Computed values

r2SCAN gives CrPt4Ga2 (space group P2/m, no. 10) a net moment per formula unit of 0.00 μB.
r2SCAN+rVV10 gives RbLa2Cl8 (space group Cmmm, no. 65) a net moment per formula unit of 0.00 μB.
r2SCAN predicts that PbAl2O5 (space group Cmcm, no. 63) has a net moment per formula unit of 0.00 μB.
r2SCAN predicts that Rh3CuAl2 (space group P-3m1, no. 164) has a net moment per formula unit of 0.00 μB.